When Ti<sub>3</sub>RePd<sub>2</sub> (P4/mmm) is calculated with LDA, the cell volume V (Z = 1) is 88.54 Å³ and the volume per atom is 14.76 Å³.
When orthorhombic Ag2SO4 (Fddd) is calculated with r2SCANh, the cell volume V is 764.4 Å³ and the number of atoms in the cell is 56.
When ScRhPdSn (F-43m) is calculated with r2SCAN, the cell volume V (Z = 4) is 271.2 Å³ and the volume per atom is 16.95 Å³.
When Pd7Tl (I4/mmm) is calculated with PET-OMAD-S (machine-learned potential), the cell volume V is 244.5 Å³ and the number of formula units Z is 2.
When BiSb<sub>3</sub>Se<sub>4</sub>Te<sub>2</sub> (Pm) is calculated with PET-OMAD-S+D3(BJ) (machine-learned potential), the cell volume V is 267.8 Å³ and the number of formula units Z is 1.
When Sc<sub>2</sub>GeTe (R-3m) is calculated with r2SCAN+rVV10, the cell volume V (hexagonal axes) is 277.4 Å³, the number of formula units Z is 3 and the volume per atom is 23.12 Å³.
When SrAlH<sub>5</sub> (P2<sub>1</sub>2<sub>1</sub>2<sub>1</sub>) is calculated with r2SCAN+rVV10, the cell volume V (28 atoms) is 289.5 Å³ and the volume per atom is 10.34 Å³.
We ran r2SCAN+rVV10 on Na2PtI6 (P312) and found that its cell volume V (Z = 1) is 328.6 Å³.
When R8 Si (R-3) is calculated with PET-OMAD-S (machine-learned potential), the cell volume V (hexagonal axes, 24 atoms) is 423.0 Å³.
When Ti<sub>3</sub>Nb<sub>2</sub>Al<sub>2</sub> (R-3m) is calculated with LDA, the cell volume V (hexagonal axes, Z = 3) is 338.0 Å³ and the volume per atom is 16.10 Å³.
We ran r2SCAN+U+rVV10 on Cs<sub>2</sub>MnCl<sub>4</sub> (I4/mmm) and found that its cell volume V is 437.8 Å³, its number of atoms in the cell is 14 and its volume per atom is 31.27 Å³.
We ran r2SCAN on Ba<sub>8</sub>PtAu<sub>3</sub> (C222) and found that its cell volume V is 1174 Å³, its number of atoms in the cell is 24 and its volume per atom is 48.92 Å³.
We ran r2SCAN on Sc8MnGa2 (Immm) and found that its cell volume V (Z = 2) is 475.2 Å³ and its volume per atom is 21.60 Å³.
We ran PBEsol on Y<sub>2</sub>SeO<sub>6</sub> (I-42m) and found that its cell volume V is 238.8 Å³ and its number of formula units Z is 2.
When cubic Laves phase LaRh<sub>2</sub> is calculated with PET-OMat-S (machine-learned potential), the cell volume V (Z = 8) is 456.2 Å³.
We ran r2SCAN on HoCd<sub>3</sub>Pb (Imma) and found that its cell volume V is 481.6 Å³ and its number of formula units Z is 4.
We ran PBEsol on Ge<sub>3</sub>Si<sub>7</sub> (Imm2) and found that its cell volume V is 415.5 Å³, its number of formula units Z is 2 and its volume per atom is 20.78 Å³.
We ran r2SCAN on CaAg<sub>2</sub>ZrO<sub>4</sub> (P2/c) and found that its cell volume V (Z = 2) is 248.0 Å³.
When Au<sub>3</sub>In<sub>2</sub> (P-3m1) is calculated with r2SCAN-L, the cell volume V (5 atoms) is 110.0 Å³.
When SrPbMo<sub>2</sub>O<sub>8</sub> (I-4) is calculated with MACE-MPA-0 (machine-learned potential), the cell volume V (Z = 2) is 373.3 Å³ and the volume per atom is 15.56 Å³.
We ran HSE06 on CuNi2O4 (C2/c) and found that its cell volume V (28 atoms) is 282.2 Å³.
We ran r2SCAN+rVV10 on K<sub>2</sub>Pd<sub>4</sub>In<sub>3</sub> (P-3m1) and found that its cell volume V is 242.0 Å³ and its number of formula units Z is 1.
We ran r2SCAN+rVV10 on Bi<sub>4</sub>SnS<sub>7</sub> (P-3m1) and found that its cell volume V is 310.1 Å³ and its number of formula units Z is 1.
We ran BLYP+D3 on Al<sub>2</sub>InGaO<sub>6</sub> (R3) and found that its cell volume V (hexagonal axes) is 307.9 Å³ and its number of formula units Z is 3.
We ran HSE06 on In<sub>3</sub>Ga<sub>2</sub>Bi<sub>5</sub> (R3m) and found that its cell volume V (hexagonal axes) is 1076 Å³ and its number of formula units Z is 3.
We ran PBEsol on WNi7 (I4/mmm) and found that its cell volume V is 175.2 Å³ and its number of formula units Z is 2.
We ran r2SCAN on Mn<sub>2</sub>PtNi<sub>6</sub> (C2/m) and found that its cell volume V is 213.1 Å³ and its number of formula units Z is 2.
We ran EAM (force field) on PdCu<sub>3</sub>Au (Cm) and found that its cell volume V (10 atoms) is 136.0 Å³.
When CsBa<sub>3</sub>Pb<sub>2</sub>F<sub>11</sub> (Cm) is calculated with r2SCAN, the cell volume V is 714.7 Å³ and the number of formula units Z is 2.
When AuInNCl (R3m) is calculated with PBE+D3(BJ), the cell volume V (hexagonal axes, Z = 3) is 210.8 Å³ and the volume per atom is 17.57 Å³.
When Ni3V2O8 (Cmce) is calculated with r2SCAN+U, the cell volume V (52 atoms) is 555.9 Å³ and the volume per atom is 10.69 Å³.
When PdAg<sub>8</sub> (I4/mmm) is calculated with r2SCAN, the cell volume V (18 atoms) is 305.4 Å³ and the volume per atom is 16.97 Å³.